At the PET-OMAD-S (machine-learned potential) level, PbPtSr (#198) (+3% (001) biaxial strain, out-of-plane dimension fixed) shows an energy relative to the unstrained cell of 16.84 meV/atom and a mean in-plane stress, positive in tension of 2.725 GPa.

At the MACE-MPA-0 (machine-learned potential) level, ordered CaSn0.5Ge0.5Se2 (#10) ((001) plane strained biaxially by -0.75%) shows an energy relative to the unstrained cell of 0.741 meV/atom and a mean in-plane stress, positive in tension of -0.600 GPa.

At the PET-OMat-S (machine-learned potential) level, Ni5Fe (#123) ((001) plane strained biaxially by +2%) shows an energy relative to the unstrained cell of 5.689 meV/atom and a mean in-plane stress, positive in tension of 3.964 GPa.

At the CHGNet 0.3.0 (machine-learned potential) level, PtFeBaP2 (#22) ([110] axis strained uniaxially by -4.5%) shows an energy relative to the unstrained cell of 5.005 meV/atom and a uniaxial stress, positive in tension of -2.013 GPa.